DFT results

compound  space group  case  theory  remark  result
Tl3Ac3US8  R-3m  -  r²SCAN+rVV10  -  me* 3.00 m_e
monoclinic Cs3Gd(PO4)2  P21, monoclinic  -  r2SCAN meta-GGA  -  m*_DOS (electrons) 18 m_e; conduction band effective density of states Nc at 300 K 2e+21 per cm³; energy of the next same-spin conduction band above the lowest conduction band 0.00 eV; absolute energy difference between the majority- and minority-spin conduction band edges 0.46 eV; mh* (DOS) 13 m_e; Nv at 300 K 1.2e+21 per cm³
monoclinic MnFeP4O12  C2/c, monoclinic  at 300 kelvin  r²SCAN+U  -  median MFP of heat-carrying phonons 2.6 nm; thermal-conductivity-weighted median phonon group velocity 1.8 km/s; κ-weighted median phonon relaxation time 1.6 ps
monoclinic Rh4Ir3Zn  C2/m, monoclinic  -  r2SCAN meta-GGA  -  ωp 3.96 eV; Fermi velocity vF (rms) 3.38 ×10⁵ m/s; product of resistivity and mean free path 11.5 ×10⁻¹⁶ Ω m²; ħω_p,min 3.75 eV; largest principal value of ωp 4.06 eV; resistivity–mean free path product along the best axis 10.6 ×10⁻¹⁶ Ω m²
orthorhombic Mg6Rh5Pd  Cmmm, orthorhombic  -  r2SCAN meta-GGA  -  interband ε2 at 3 eV 8.4; interband ε2 at 5 eV 5.5
monoclinic GaNb(PO4)2(SO4)  Cc, monoclinic  -  r²SCAN shifted to the HSE06 gap  -  refractive index at 589 nm at 5° to the c axis 1.75; refractive index n along [010] at λ = 589 nm 1.76; refractive index (589 nm, nearly ⊥ bc plane) 1.79
rhombohedral Li6IrO6  R-3, rhombohedral  -  r²SCAN shifted to the HSE06 gap  -  long-wavelength limit of the optical refractive index n∞ 2.21; high-frequency dielectric constant ε∞ 4.89; index of refraction n for 589 nm light 2.56; optical anisotropy Δn in the long-wavelength limit 0.008; optical birefringence at 589 nm 0.087; direct absorption onset at α = 1 μm⁻¹ 2.32 eV
C6H13NO2  P1  -  r²SCAN+rVV10  -  number of 2p electrons per carbon atom in filled states 2.9; band center ε_2p − E_VBM of occupied C states -4.12 eV; number of 1s electrons per hydrogen atom in filled states 0.7; band center ε_1s − E_VBM of occupied H states -4.85 eV; number of 2p electrons per oxygen atom in filled states 4.7; band center ε_2p − E_VBM of occupied O states -2.39 eV
TbHg(110) on LiNbO2(0001), fit 2  -  -  r²SCAN+rVV10  -  shortest interatomic distance across the interface 2.44 Å; interfacial dipole 3.10 eV
cubic Mg2ScZn  F-43m, cubic  -  vdW-DF3-opt2  -  ΔEf -0.1 eV atom⁻¹
KI(110) on Ge(110)  -  -  r²SCAN+rVV10  -  work per unit area to separate the interface into two free surfaces 0.376 J/m2; shortest interatomic distance across the interface 2.88 Å; interfacial dipole -1.31 eV
triclinic Cu3Nb2O8  P-1, triclinic  -  r2SCAN meta-GGA  -  mean atomic volume 12 Å³ per atom
orthorhombic Ni3Zn2Al8  Cmmm, orthorhombic  -  r2SCAN meta-GGA  -  bulk resistivity times mean free path along the axis where the product is largest 15.8 ×10⁻¹⁶ Ω m²
monoclinic NbIrSe4  Cm, monoclinic  -  r²SCAN+rVV10 and r²SCAN  -  band center of the strongest IR absorption 191 cm-1; maximum IR mode intensity 552 km/mol; total infrared intensity 1172 km/mol; largest ωLO among the polar modes 325 cm-1
monoclinic CrFeGe2  P21, monoclinic  -  r²SCAN + SOC  -  spin-only saturation magnetization μ₀M_s 0.87 T
amorphous Si66Zr22Al12 oxynitride with 66% N  -  -  r²SCAN+rVV10  a learned potential made the glass  material density 3.57 g cm⁻³
tetragonal TaTi  P4/nmm, tetragonal  biaxially strained by +3% in the (100) plane  r2SCAN meta-GGA  -  mean atomic volume 18 Å³ per atom
Hf3ScGe4Sb4  Pmm2  -  SOGGA  -  N(E) within ~0.4 eV of EF 0.420 states/eV per atom
tetragonal HgAl2GeSb4  I-42m, tetragonal  temperature: 300, grain: 50  Boltzmann equation in PET-MAD, on a structure that the potential relaxed and DFT didn't  -  mean lattice thermal conductivity κL at 300 K (BTE, machine learning potential) 4.99 W/m·K; lattice thermal conductivity along the most conductive direction at 300 K from the Boltzmann transport equation with a machine-learned potential 5.26 W/m·K; κL along the lowest-κ direction at 300 K (MLIP, BTE) 4.46 W/m·K; highest-to-lowest directional ratio of lattice thermal conductivity κl at 300 K obtained by solving the BTE with a machine learning potential (MLP) 1.18; average lattice thermal conductivity without isotope scattering at 300 K from the Boltzmann transport equation with a machine-learned interatomic potential 5.03 W/m·K; mean ratio of phonon linewidth to phonon frequency at 300 K from the Boltzmann equation with MLIP force constants 0.76 %
half-Heusler TiPtGe  -  point defect P_Ge, at the defect's most favorable μ limit  r²SCAN with HSE06 band edges  further charges may be stable  charge-state +1 formation energy (EF at the VB maximum) -0.32 eV; charge-state 0 formation energy (EF at the VB maximum) 1.29 eV
Ti3N2  R-3c  (01-15) surface  r2SCAN meta-GGA  -  surface energy γ 2.6 J/m2
AuGa2/α-Ga2O3(0001) Schottky contact  -  -  r²SCAN with HSE06 band edges  this method failed its lab check  n-SBH 0.90 eV; p-SBH 3.72 eV
tetragonal BaAg6P2  P4/mmm, tetragonal  -  r2SCAN meta-GGA  -  ħω_p (intraband, unscreened) 4.02 eV; lowest bare plasma energy over all polarisations 3.64 eV; localised surface plasmon Q factor (−ε1/ε2) for 633 nm light 0.05; solar-weighted absorptance of an optically thick sample 50 %; visible light transmittance of a 10 nm film 42 %; width of the energy range where the principal components of Re ε differ in sign 0.00 eV
monoclinic CaGe4O9  C2, monoclinic  point defect V_O, multiplicity 4, Wyckoff letter c, fractional position 0.22, 0.67, 0.4  r²SCAN with HSE06 band edges  further charges may be stable  E(2+/0) - E_VBM 3.04 eV; E_CBM - E(2+/0) 2.12 eV